Calculated properties

- GeCl4 (space group C2/c), at 3 GPa: rVV10 calculated smallest direct gap 3.340 eV
- Ca4 Ge3 Hf1 O12 (space group P-1): GW (G0W0 from HSE06) calculated smallest direct gap 6.087 eV
- Ga2In2B2AsSb5 (space group Pmm2), at 3 GPa: hybrid DFT (HSE06) calculated smallest direct gap 0.525 eV
- C9H6AuClN3PS3 (space group P-1), at 4 GPa: HISS calculated smallest direct gap 4.079 eV, hole mass (harmonic mean over directions) 1.382 m_e
- RbKAu2 (space group Amm2), (110) surface, 10.0 Å film: hybrid DFT (HSE06) calculated smallest direct gap 0.867 eV
- MgBr<sub>2</sub> (magnesium dibromide) (space group P6<sub>3</sub>mc): r2SCAN+D3(BJ) calculated smallest direct gap 5.232 eV; vs measured: MgBr2 (P-3m1): band gap 8.2 eV
- Rb2Li2CaZnSe4 (space group C222), +3.38% shear strain between [010] and [001]: PBEsol+D3(BJ) calculated smallest direct gap 2.396 eV
- Cu1 Ga2 Li1 Se4 (space group I-42m), +1% [100] uniaxial strain, lateral dimensions fixed: hybrid DFT (HSE06) calculated smallest direct gap 1.543 eV, energy relative to the unstrained cell 0.537 meV/atom, uniaxial stress, positive in tension 0.755 GPa